DFT results

Calculations on rhombohedral AsSb$_{2}$Te$_{4}$ in R-3m with LDA yield a cell volume V (hexagonal axes) of 614.0 Å³ and a number of formula units Z of 3. With rVV10, we obtain for Ti2MoSeTe5 in Cm a cell volume V of 480.9 Å³ and a number of atoms in the cell of 18.